Calculated properties

- FeO₆RuTi₂ [Cm]: DFT (r2SCAN) (remark: another spin order may be lower) total spin moment 4.03 μB/formula unit
- AgCuO2 [P2/m]: r²SCAN+U total spin moment 0.00 μB/formula unit